DFT results

| formula | symmetry | functional | result |
|---|---|---|---|
| Y2RhSe | Cmcm | DFT-r2SCAN | imaginary part of the dielectric constant due to interband transitions at 0.5 eV 28; imaginary part of the dielectric constant due to interband transitions at 0.75 eV 11; imaginary part of the dielectric constant due to interband transitions at 1 eV 8.8; imaginary part of the dielectric constant due to interband transitions at 1.25 eV 12; imaginary part of the dielectric constant due to interband transitions at 1.5 eV 15; imaginary part of the dielectric constant due to interband transitions at 2 eV 15 |
| Ca₃Pt₄Si₄ | Immm, #71 | DFT-r2SCAN | imaginary part of the dielectric constant due to interband transitions at 3 eV 7.0; imaginary part of the dielectric constant due to interband transitions at 5 eV 6.5 |